Compound & Space group & Functional & Remark & Result \\
\hline
Ga2TaZn & Cmmm & r2SCAN & - & magnetic moment 0.00 μB/formula unit \\
HfSi2Ta3 & Fmm2 & r2SCAN & - & net moment per formula unit 0.00 μB \\
Nb3O13Sr5 & P6_3/m & r2SCAN & - & magnetic moment per formula unit 0.00 μB \\
La5SSb4 & I4/m & r²SCAN+rVV10 & - & net moment 0.00 μB/formula unit \\
wolframite-type InVO4 & P2/c & r²SCAN+rVV10 & - & net moment 0.00 μB/formula unit \\
GeMnSc & I4/mmm & PBEsol & another spin order may be lower & net moment per formula unit 1.58 μB \\
YPbSnGe & Cmcm & r2SCAN & - & magnetic moment per formula unit 0.00 μB \\
Al16BiPb7Te32 & I422 & HSEsol & the magnetic order is undecided & magnetic moment 1.00 μB per formula unit \\
Ba2CuGa & R3m & LDA & - & total spin moment 0.00 μB per formula unit \\
Ag5BiCs12LiTa5Te24 & F222 & r2SCAN & - & magnetic moment 0.00 μB/formula unit \\
Ru2Be17 & P-6m2 & r2SCAN & - & total spin moment per formula unit 0.00 μB \\
AgBiCs2 & Cmcm & r²SCAN+rVV10 & - & magnetic moment 0.00 μB per formula unit \\
HfV2IrO8 & C2/m & LDA & - & magnetic moment 0.00 μB/formula unit \\
ZrMo3Fe3Si6 & Cmm2 & PBEsol & not the ground state & net magnetic moment 6.49 μB/formula unit \\
MgNiO2 & R-3m & LDA & other calculations of this phase find no net moment & total magnetic moment per formula unit 2.00 μB \\
Al2CuO6Sb & P6_3/mcm & r²SCAN+rVV10 & - & total magnetic moment per formula unit 0.00 μB \\
MgPrRh & Pnma & r2SCAN & 4f moments left out & magnetic moment 0.00 μB/formula unit \\
Fe3Mn3Ni2Pt2 & P4mm & HSE03 & another spin order may be lower & total magnetic moment 22.87 μB per formula unit \\
CsB2C4 & Amm2 & r2SCAN & - & total spin moment 0.00 μB per formula unit \\
PtSiZr4 & P4/nbm & r2SCAN & - & magnetic moment 0.00 μB per formula unit \\
Ge2In2O7 & P2_1/c & r²SCAN+rVV10 & - & net magnetic moment 0.00 μB/formula unit \\
AgGaI4 & I-4 & r2SCAN & - & total magnetic moment per formula unit 0.00 μB \\
Ac2MgO4 & I4/mmm & r2SCAN & - & net moment 0.00 μB per formula unit \\
Br2Mn & P-3m1 & r²SCAN+U+rVV10 & in its own antiferromagnetic order & net magnetic moment 0.00 μB per formula unit \\
NaErP2S6 & P-1 & r2SCAN & 4f moments left out & total magnetic moment 0.00 μB/formula unit \\
Sc5Ni4Ge6 & Immm & r2SCAN & - & magnetic moment per formula unit 0.00 μB \\
Al4CaFe & Pmma & r2SCAN & - & magnetic moment 0.00 μB per formula unit \\
As23Ga16SbSn3Zn5 & P1 & r2SCAN & - & magnetic moment 0.00 μB per formula unit \\
InAlSi2Se4S2 & P1 & r²SCAN+rVV10 & - & magnetic moment per formula unit 0.00 μB \\
SSr & F-43m & r²SCANh & - & total spin moment per formula unit 0.00 μB \\
AgN2NaO4 & Pmm2 & r2SCAN & - & magnetic moment per formula unit 0.00 μB \\
CsGaSn5 & I-4m2 & PBE & - & total magnetic moment 0.00 μB/formula unit \\